First-principles data

Within SevenNet-l3i5 (machine-learned potential), HgHfO3 in R-3c is found to have a cell volume V (hexagonal axes, Z = 6) of 400.1 Å³ and a volume per atom of 13.34 Å³.